DFT results

* Ni$_2$TeI in P4mm, No. 99: DFT (r2SCAN) cell volume V 95.20 Å³, number of formula units Z 1
* Cs₂NaAsBr₆ in Fm3̄m, No. 225: r²SCAN+rVV10 cell volume V 1326 Å³, number of atoms in the cell 40
* In$_2$AsP in P$\bar{4}$m2, No. 115: GFN1-xTB (tight binding) cell volume V 109.0 Å³, number of formula units Z 1
* CoLaH$_3$ in Pm$\bar{3}$m, No. 221: DFT (r2SCAN) cell volume V 50.05 Å³, number of atoms in the cell 5, volume per atom 10.01 Å³
* Ti$_5$S$_8$ in Pm, No. 6: r²SCAN+rVV10 cell volume V 234.8 Å³, number of formula units Z 1
* Sb in Im-3m: DFT-LDA cell volume V (2 atoms) 51.99 Å³
* InPt$_2$W in P4/mmm, No. 123: OFR2 cell volume V (4 atoms) 65.19 Å³
* Ru$_2$NbZr in Fm$\bar{3}$m, No. 225: hybrid DFT (HSE06) cell volume V (Z = 4) 260.2 Å³
* diarsenic trioxide in R3m, No. 160: r²SCAN+D3(BJ) cell volume V (hexagonal axes) 270.0 Å³, number of atoms in the cell 15, volume per atom 18.00 Å³
* LuLF in P$\bar{4}$2c, No. 112: DFT (r2SCAN) cell volume V (24 atoms) 273.6 Å³
* Sn$_2$MgO$_5$ in Cmcm, No. 63: DFT (r2SCAN) cell volume V (32 atoms) 415.4 Å³
* Cr$_2$WSi$_6$ in C222, No. 21: SevenNet-0 (machine-learned potential) cell volume V 226.1 Å³, number of formula units Z 2